Simulation summary

Crystal & Symmetry & Case & observed & Functional & Result \\
\hline
orthorhombic VWB4 & Pmma, No. 51 & superlattice, 2/2 stacking & - & PBEsol+DMFT & linear specific heat coefficient γ 7.530 mJ/(mol K²) \\
monoclinic TaNb3B4 & Cm, No. 8 & - & - & PBEsol+DMFT & linear specific heat coefficient γ 5.184 mJ/(mol K²) \\
orthorhombic Ta3Al5 & Cmmm, No. 65 & - & - & r2SCAN meta-GGA & lowest Γ-point phonon frequency excluding acoustic modes (imaginary reported as negative) 86.59 cm^-1; coefficient of linear expansion at room temperature averaged over the three principal axes 8.023 10⁻⁶/K; Grüneisen γ(300 K) 1.573; C_P(T = 300 K) 183.84 J/(mol K); entropy S at T = 298.15 K 218.64 J/(mol K) \\
orthorhombic Ti3AlO & Cmcm, No. 63 & - & - & PBEsol+DMFT & linear specific heat coefficient γ 10.015 mJ/(mol K²) \\
triclinic Ti(IO3)4 (titanium(IV) iodate) & P-1, No. 2 & - & - & r2SCAN+rVV10 & phonon contribution to the entropy (T = 50 K) 44 J/(mol K); phonon contribution to the entropy (T = 100 K) 124 J/(mol K); phonon contribution to the entropy (T = 200 K) 270 J/(mol K); phonon contribution to the entropy (T = 298 K) 389 J/(mol K); phonon contribution to the entropy (T = 600 K) 641 J/(mol K); phonon contribution to the entropy (T = 1000 K) 847 J/(mol K) \\
TlV3O8 & P21/m & - & - & r2SCAN meta-GGA & constant-volume heat capacity at 50 K 48 J/(mol K); constant-volume heat capacity at 100 K 100 J/(mol K); constant-volume heat capacity at 200 K 176 J/(mol K); constant-volume heat capacity at 298 K 220 J/(mol K); constant-volume heat capacity at 600 K 271 J/(mol K); constant-volume heat capacity at 1000 K 288 J/(mol K) \\
Cr2GeC MAX phase & P63/mmc & double counting: fixed, bands: pbesol, kelvin: 600 & Cr2GeC (Cr2AlC type, P63/mmc): band gap = 0 eV (a metal, no gap), Sommerfeld coefficient = 26.12 mJ/(mol K²) (specific heat) & PBEsol+DMFT at 600 K with a fixed double counting, paramagnetic & E_g (DMFT, paramagnetic) 0.0 eV; DMFT mass enhancement 1.50; linear specific-heat coefficient γ (DMFT, per f.u.) 12.8 mJ/(mol K²); DMFT long-time local moment along one axis in the paramagnetic state, maximum over sites 0.50 μB; max. local √⟨m_z²⟩ (DMFT) 1.98 μB \\
Ta6Ni16Si7 G phase & - & - & - & r2SCAN meta-GGA & C_p(300 K) 664 J/(mol K); heat capacity per unit mass at room temperature 0.299 J/g·K; C_el 12 J/(mol K) \\
WAsO4 & C2/m & - & - & PET-MAD, harmonic, on a structure that the potential relaxed and DFT didn't & upper edge divided by lower edge of the lowest-frequency gap in the phonon spectrum computed with a machine-learning force field (1 without a gap) 1.17; E_ZP (ML potential) 66.0 meV/atom; vibrational entropy at 298 K by a learned potential 132.0 J/(mol K) \\
Ta3Nb3Sb2 & Pmm2 & - & - & r2SCAN meta-GGA & convex hull distance ΔE_hull 1 meV/atom; cohesive energy of the solid 6.29 eV per atom; total density of states (TDOS) at E_F 0.31 per eV per atom; γ_band 5.92 mJ/(mol K²); calculated density 12.05 g cm⁻³; formation energy E_f calculated with spin–orbit coupling (SOC) -0.264 eV per atom \\
hexagonal CaZnSn & P63/mmc, No. 194 & - & - & r2SCAN meta-GGA & convex hull distance ΔE_hull 24 meV/atom; cohesive energy of the solid 2.84 eV per atom; total density of states (TDOS) at E_F 0.09 per eV per atom; γ_band 0.66 mJ/(mol K²); calculated density 4.95 g cm⁻³; formation energy E_f calculated with spin–orbit coupling (SOC) -0.568 eV per atom \\
tetragonal SrHCl (strontium hydride chloride) & P4/nmm, No. 129 & - & - & r2SCAN meta-GGA & phonon contribution to the entropy (T = 50 K) 8.1 J/(mol K); phonon contribution to the entropy (T = 100 K) 27.6 J/(mol K); phonon contribution to the entropy (T = 200 K) 57.3 J/(mol K); phonon contribution to the entropy (T = 298 K) 77.7 J/(mol K); phonon contribution to the entropy (T = 600 K) 120.3 J/(mol K); phonon contribution to the entropy (T = 1000 K) 156.0 J/(mol K) \\